Ca5Cu2Sn5 (Immm, no. 71) / r²SCAN / energy above hull 72 meV/atom / cohesive energy 3.43 eV/atom / states at Fermi level 0.41 per eV per atom / unenhanced Sommerfeld coefficient 11.5 mJ/(mol K²) / density 4.99 g/cm³ / formation energy with spin-orbit coupling -0.555 eV/atom
Ru7Ir (I4/mmm, no. 139) / PBEsol+DMFT / electronic heat capacity coefficient γ 21.400 mJ/(mol K²)
YAuSn (P63mc, no. 186) / r²SCAN / energy above hull 51 meV/atom / cohesive energy 4.51 eV/atom / states at Fermi level 0.12 per eV per atom / unenhanced Sommerfeld coefficient 0.84 mJ/(mol K²) / density 9.51 g/cm³ / formation energy with spin-orbit coupling -0.932 eV/atom
BaAgSn2S4 (Cmcm, no. 63) / r2SCAN+rVV10 / energy above hull 117 meV/atom / cohesive energy 3.95 eV/atom / states at Fermi level 0.36 per eV per atom / unenhanced Sommerfeld coefficient 6.80 mJ/(mol K²) / density 5.20 g/cm³ / formation energy with spin-orbit coupling -0.865 eV/atom
Ba3AgAu2 (Cmmm, no. 65) / r²SCAN / energy above hull 33 meV/atom / cohesive energy 3.22 eV/atom / states at Fermi level 0.87 per eV per atom / unenhanced Sommerfeld coefficient 12.36 mJ/(mol K²) / density 7.84 g/cm³ / formation energy with spin-orbit coupling -0.577 eV/atom
MnAgAuZn (F-43m) / r²SCAN / energy above hull 45 meV/atom / cohesive energy 2.91 eV/atom / states at Fermi level 0.35 per eV per atom / unenhanced Sommerfeld coefficient 3.32 mJ/(mol K²) / density 11.07 g/cm³ / formation energy with spin-orbit coupling -0.174 eV/atom
SrCaRh (Pmma) / r²SCAN / energy above hull 48 meV/atom / cohesive energy 3.35 eV/atom / states at Fermi level 0.49 per eV per atom / unenhanced Sommerfeld coefficient 3.45 mJ/(mol K²) / density 4.47 g/cm³
KRhPaS3 (Cmcm, no. 63) / r²SCAN / energy above hull 0.0 meV/atom / cohesive energy 5.11 eV/atom / states at Fermi level 0.16 per eV per atom / unenhanced Sommerfeld coefficient 2.28 mJ/(mol K²) / density 5.61 g/cm³ / formation energy with spin-orbit coupling -1.527 eV/atom